{"formula": "wurtzite GaN", "sg": "P63mc", "case": "Sc on Ga's site next to a vacancy of Ga", "xc": "HSE06 hybrid DFT", "remark": "Sc_Ga–v_Ga can rearrange into a lower defect; another spin is within 0.1 eV", "total magnetic moment in charge state +1 [Bohr magnetons]": 0, "total magnetic moment in charge state 0 [Bohr magnetons]": 3}